Ba2 Sn1 Te3 in C2/c, electrons by r2SCAN+SOC → Seebeck coefficient at 300 K and a carrier concentration of 1e+18 cm⁻³ -536 μV K⁻¹, Seebeck coefficient at 300 K and a carrier concentration of 1e+19 cm⁻³ -339 μV K⁻¹, Seebeck coefficient at 300 K and a carrier concentration of 1e+20 cm⁻³ -154 μV K⁻¹, Seebeck coefficient at 300 K and a carrier concentration of 1e+21 cm⁻³ -47 μV K⁻¹
Co3 In1 S2 Sn1 in R-3m, holes by r2SCAN+SOC (remark: The undoped crystal's own electrons and holes change the coefficient by 10 μV/K or more up to 10¹⁹ per cm³ at 300 K, up to 10²⁰ at 600 K and up to 10²¹ at 900 K, and the second set's often at heavier doping and lower temperature too. Those values hang on the gap, and on giving electrons and holes the same relaxation time. r2SCAN usually makes a gap too narrow. HSE06 gives these bands a gap of 0.62 eV) → Seebeck coefficient at 300 K and a carrier concentration of 1e+18 cm⁻³ 245 μV K⁻¹, Seebeck coefficient at 300 K and a carrier concentration of 1e+19 cm⁻³ 374 μV K⁻¹, Seebeck coefficient at 300 K and a carrier concentration of 1e+20 cm⁻³ 207 μV K⁻¹, Seebeck coefficient at 300 K and a carrier concentration of 1e+21 cm⁻³ 65 μV K⁻¹
C4H5LiO2 in C2/c, holes by HSE06+SOC → Seebeck coefficient at 300 K and a carrier concentration of 1e+18 cm⁻³ 602 μV K⁻¹, Seebeck coefficient at 300 K and a carrier concentration of 1e+19 cm⁻³ 405 μV K⁻¹, Seebeck coefficient at 300 K and a carrier concentration of 1e+20 cm⁻³ 216 μV K⁻¹
itsiite (Ba2CaSi4B2O14), electrons by r2SCAN+SOC → Seebeck coefficient at 300 K and a carrier concentration of 1e+18 cm⁻³ -416 μV K⁻¹, Seebeck coefficient at 300 K and a carrier concentration of 1e+19 cm⁻³ -224 μV K⁻¹, Seebeck coefficient at 300 K and a carrier concentration of 1e+20 cm⁻³ -75 μV K⁻¹
SrAl2O4 in P21, holes by r2SCAN+SOC (remark: The holes are so heavy that they may hop rather than move in bands, which the calculation assumes) → Seebeck coefficient at 300 K and a carrier concentration of 1e+18 cm⁻³ 686 μV K⁻¹, Seebeck coefficient at 300 K and a carrier concentration of 1e+19 cm⁻³ 488 μV K⁻¹, Seebeck coefficient at 300 K and a carrier concentration of 1e+20 cm⁻³ 292 μV K⁻¹, Seebeck coefficient at 300 K and a carrier concentration of 1e+21 cm⁻³ 112 μV K⁻¹
Cl1 Dy1 H2 O2 in P2_1/m, electrons by r2SCAN+SOC → Seebeck coefficient at 300 K and a carrier concentration of 1e+18 cm⁻³ -493 μV K⁻¹, Seebeck coefficient at 300 K and a carrier concentration of 1e+19 cm⁻³ -297 μV K⁻¹, Seebeck coefficient at 300 K and a carrier concentration of 1e+20 cm⁻³ -125 μV K⁻¹, Seebeck coefficient at 300 K and a carrier concentration of 1e+21 cm⁻³ -40 μV K⁻¹
Ge1 N5 Ta1 Y2 in Cmc2_1, holes by r2SCAN+SOC (remark: The undoped crystal's own electrons and holes change the coefficient by 10 μV/K or more up to 10¹⁸ per cm³ at 600 K and up to 10¹⁹ at 900 K, and the second set's often at heavier doping and lower temperature too. Those values, of which some even have their sign reversed, hang on the gap, and on giving electrons and holes the same relaxation time. r2SCAN usually makes a gap too narrow. HSE06 gives these bands a gap of 1.14 eV) → Seebeck coefficient at 300 K and a carrier concentration of 1e+18 cm⁻³ 477 μV K⁻¹, Seebeck coefficient at 300 K and a carrier concentration of 1e+19 cm⁻³ 283 μV K⁻¹, Seebeck coefficient at 300 K and a carrier concentration of 1e+20 cm⁻³ 120 μV K⁻¹, Seebeck coefficient at 300 K and a carrier concentration of 1e+21 cm⁻³ 48 μV K⁻¹
chalcopyrite ZnSnN2 in I-42d, electrons by r2SCAN+SOC (remark: The undoped crystal's own electrons and holes change the coefficient by 10 μV/K or more up to 10¹⁸ per cm³ at 600 K and up to 10¹⁸ at 900 K, and the second set's often at heavier doping and lower temperature too. Those values hang on the gap, and on giving electrons and holes the same relaxation time. r2SCAN usually makes a gap too narrow. HSE06 gives these bands a gap of 1.18 eV) → Seebeck coefficient at 300 K and a carrier concentration of 1e+18 cm⁻³ -149 μV K⁻¹, Seebeck coefficient at 300 K and a carrier concentration of 1e+19 cm⁻³ -51 μV K⁻¹
B3 K1 O9 Sr4 in Ama2, electrons by HSE06+SOC → Seebeck coefficient at 300 K and a carrier concentration of 1e+18 cm⁻³ -404 μV K⁻¹, Seebeck coefficient at 300 K and a carrier concentration of 1e+19 cm⁻³ -213 μV K⁻¹, Seebeck coefficient at 300 K and a carrier concentration of 1e+20 cm⁻³ -68 μV K⁻¹
Mg1 O6 Pt1 Y2 in P2_1/c, electrons by HSE06+SOC → Seebeck coefficient at 300 K and a carrier concentration of 1e+18 cm⁻³ -665 μV K⁻¹, Seebeck coefficient at 300 K and a carrier concentration of 1e+19 cm⁻³ -467 μV K⁻¹, Seebeck coefficient at 300 K and a carrier concentration of 1e+20 cm⁻³ -275 μV K⁻¹, Seebeck coefficient at 300 K and a carrier concentration of 1e+21 cm⁻³ -112 μV K⁻¹
Ni2In-type CaH2 in P63/mmc, electrons by r2SCAN+SOC (remark: The undoped crystal's own electrons and holes change the coefficient by 10 μV/K or more up to 10¹⁸ per cm³ at 900 K, and the second set's often at heavier doping and lower temperature too. Those values hang on the gap, and on giving electrons and holes the same relaxation time. r2SCAN usually makes a gap too narrow. HSE06 gives these bands a gap of 1.50 eV) → Seebeck coefficient at 300 K and a carrier concentration of 1e+18 cm⁻³ -531 μV K⁻¹, Seebeck coefficient at 300 K and a carrier concentration of 1e+19 cm⁻³ -334 μV K⁻¹, Seebeck coefficient at 300 K and a carrier concentration of 1e+20 cm⁻³ -152 μV K⁻¹, Seebeck coefficient at 300 K and a carrier concentration of 1e+21 cm⁻³ -41 μV K⁻¹
CdI2-type SiS2, electrons by r2SCAN+SOC → Seebeck coefficient at 300 K and a carrier concentration of 1e+18 cm⁻³ -590 μV K⁻¹, Seebeck coefficient at 300 K and a carrier concentration of 1e+19 cm⁻³ -392 μV K⁻¹, Seebeck coefficient at 300 K and a carrier concentration of 1e+20 cm⁻³ -199 μV K⁻¹, Seebeck coefficient at 300 K and a carrier concentration of 1e+21 cm⁻³ -50 μV K⁻¹
Bi2ZnO4 in C2/m, holes by r2SCAN+SOC → Seebeck coefficient at 300 K and a carrier concentration of 1e+18 cm⁻³ 503 μV K⁻¹, Seebeck coefficient at 300 K and a carrier concentration of 1e+19 cm⁻³ 307 μV K⁻¹, Seebeck coefficient at 300 K and a carrier concentration of 1e+20 cm⁻³ 133 μV K⁻¹, Seebeck coefficient at 300 K and a carrier concentration of 1e+21 cm⁻³ 52 μV K⁻¹
orthorhombic Y2TiO5 in Pnma, electrons by r2SCAN+SOC → Seebeck coefficient at 300 K and a carrier concentration of 1e+18 cm⁻³ -660 μV K⁻¹, Seebeck coefficient at 300 K and a carrier concentration of 1e+19 cm⁻³ -462 μV K⁻¹, Seebeck coefficient at 300 K and a carrier concentration of 1e+20 cm⁻³ -263 μV K⁻¹
Ge2 Sb2 Se5 in P-3m1, electrons by HSE06+SOC → Seebeck coefficient at 300 K and a carrier concentration of 1e+19 cm⁻³ -18 μV K⁻¹, Seebeck coefficient at 300 K and a carrier concentration of 1e+20 cm⁻³ -94 μV K⁻¹, Seebeck coefficient at 300 K and a carrier concentration of 1e+21 cm⁻³ -29 μV K⁻¹
La1 O9 V3 in P2_1/m, electrons by r2SCAN+SOC → Seebeck coefficient at 300 K and a carrier concentration of 1e+18 cm⁻³ -700 μV K⁻¹, Seebeck coefficient at 300 K and a carrier concentration of 1e+19 cm⁻³ -502 μV K⁻¹, Seebeck coefficient at 300 K and a carrier concentration of 1e+20 cm⁻³ -307 μV K⁻¹, Seebeck coefficient at 300 K and a carrier concentration of 1e+21 cm⁻³ -131 μV K⁻¹